[r2SCAN+SOC] Ti2GeC in R3m: unit-cell volume (hexagonal axes) = 160.0 Å³, number of atoms in the cell = 12
[r2SCAN+D3(BJ)] FeTaNbS₆ in P1, no. 1: volume of the conventional unit cell (Z = 1) = 163.9 Å³, volume per atom = 18.21 Å³
[r2SCAN] Cu₂HfSe₃ in P2₁/m, no. 11: cell volume V (12 atoms) = 255.8 Å³, volume per atom = 21.32 Å³
[r2SCAN+rVV10] CsNa₂PS₄ in I4̄2m, no. 121: unit-cell volume (16 atoms) = 426.4 Å³, volume per atom = 26.65 Å³
[OFR2] PtPdTe₄ in P3̄m1, no. 164: unit cell volume (6 atoms) = 146.7 Å³
[r2SCAN] LaHg₃ in P6₃/mmc, no. 194: volume of the conventional unit cell (8 atoms) = 207.4 Å³
[r2SCAN] Be₃AlN₃ in R3m, no. 160: unit cell volume (hexagonal axes, Z = 3) = 151.4 Å³
[r2SCAN] Ti₃N₂S in P6₃/mmc, no. 194: volume of the conventional unit cell (12 atoms) = 133.2 Å³
[PBEsol] In₂Ga₃P₄As in Cm, no. 8: unit cell volume = 451.5 Å³, number of formula units Z = 2
[PET-OMat-S (machine-learned potential)] cubic aluminium nitride in F4̄3m, no. 216: unit cell volume = 85.29 Å³, number of atoms in the cell = 8, volume per atom = 10.66 Å³
[r2SCAN] Sc₆Co₄NiPd in I4/mmm, no. 139: unit cell volume (24 atoms) = 383.4 Å³
[r2SCAN] zinc aluminum telluride in I4̄, no. 82: unit-cell volume (14 atoms) = 434.4 Å³
[r2SCAN] KNaCdSn in F4̄3m, no. 216: unit cell volume (Z = 4) = 432.2 Å³
[r2SCAN] TaMn₃Ge₂C₂ in P3m1, no. 156: conventional cell volume = 95.99 Å³, number of atoms in the cell = 8
[r2SCAN] Th2SnO5 in P-3m1: unit cell volume = 250.4 Å³, number of atoms in the cell = 16, volume per atom = 15.65 Å³
[HSE06] holmium diboride in P6/mmm, no. 191: cell volume V (3 atoms) = 35.40 Å³, volume per atom = 11.80 Å³
[BEEF-vdW] Au4In in I4/m: unit cell volume = 194.4 Å³, number of atoms in the cell = 10, volume per atom = 19.44 Å³
[optB88-vdW] KLaTi₂O₆ in Amm2, no. 38: unit cell volume (20 atoms) = 242.7 Å³, volume per atom = 12.14 Å³
[r2SCAN+D4] chromium heminitride in P3̄1m, no. 162: unit cell volume = 91.35 Å³, number of formula units Z = 3
[MACE-MPA-0+D3(BJ) (machine-learned potential)] Ba₃ZrSn₂O₉ in Cmmm, no. 65: cell volume (Z = 2) = 439.4 Å³, volume per atom = 14.65 Å³
[MACE-MPA-0 (machine-learned potential)] TaNbCo4Ga2 in P4/mmm: unit cell volume = 104.3 Å³, number of atoms in the cell = 8
[PBEsol] KTlTeSe₄ in Cm, no. 8: cell volume = 400.1 Å³, number of atoms in the cell = 14
[PET-MAD-S 1.6+D3(BJ) (machine-learned potential)] Ru4GeSi3 in R3: unit cell volume (hexagonal axes) = 315.8 Å³, number of formula units Z = 3, volume per atom = 13.16 Å³
[MACE-MPA-0 (machine-learned potential)] Rb₄In₄As₃P in P1, no. 1: cell volume = 402.5 Å³, number of formula units Z = 1, volume per atom = 33.54 Å³
[PBE0] ScAg2 in I4/mmm: volume of the unit cell (Z = 2) = 112.7 Å³
[r2SCAN] ordered GaSc₀.₅Al₁.₅N₂P in Cm, no. 8: cell volume (24 atoms) = 345.0 Å³
[PBEsol] HfSnGeSiO₈ in C2, no. 5: volume of the conventional unit cell = 240.4 Å³, number of atoms in the cell = 24, volume per atom = 10.02 Å³
[LDA] CaYCdAg in F4̄3m, no. 216: conventional cell volume = 373.6 Å³, number of atoms in the cell = 16
[PBEsol] Ca₂Ir₂Al in Immm, no. 71: cell volume = 200.8 Å³, number of formula units Z = 2, volume per atom = 20.08 Å³
[r2SCAN] Sc3Y2GaN6 in P-6m2: conventional cell volume = 173.0 Å³, number of formula units Z = 1, volume per atom = 14.42 Å³
[MACE-MPA-0 (machine-learned potential)] HfRuTiSi₂ in I4̄m2, no. 119: volume of the conventional unit cell (Z = 2) = 154.9 Å³
[vdW-DF2] Ni2TiIn in Fm-3m: unit cell volume (Z = 4) = 246.7 Å³